Simulation summary

- Lu1 O8 P2 Sc1 [I-4m2]: r2SCAN meta-GGA formation energy per atom -3.20 eV atom⁻¹
- AgAl3 [I4/mmm]: AM05 DOS within ~0.2 eV of E_F 0.341 states/eV per atom, mean Fermi velocity ⟨v_F⟩ 12.71 10⁵ m/s, intraband plasma frequency ω_p (isotropic average) 10.14 eV, ω_p (basal plane) 10.33 eV, Drude plasma energy ħω_p along the c axis 9.745 eV, ρ × λ (directional average) 6.714 10⁻¹⁶ Ω m²
- Ir2 Mg1 Si1 [Fm-3m]: r2SCAN meta-GGA room-temperature resistivity 6.2 micro-ohm cm
- GdB9 [P4/mmm]: r2SCAN meta-GGA net magnetic moment μ 0.70 Bohr magnetons per atom
- Ca2 Ge1 Sn2 Te5 [R-3m]: r2SCAN meta-GGA ρ_calc 5.44 g/cc, decomposition energy (negative if stable) 45 meV atom⁻¹, cohesive energy 3.44 eV atom⁻¹
- CoNiSi4 [P4/mmm]: r2SCAN meta-GGA V/N 12.6 Å³ per atom
- CaZn [Cmcm]: DFT (PBE) ρ_calc 3.29 g/cc, decomposition energy (negative if stable) -5 meV atom⁻¹, cohesive energy 1.76 eV atom⁻¹, density of states at the Fermi level 0.84 per eV per atom [measured: density 3.23 g/cm³ (CrB type, X-ray density, X-ray diffraction)]
- ordered PdSn0.5Ge0.5 [P21/m]: r2SCAN meta-GGA V/N 17.9 Å³ per atom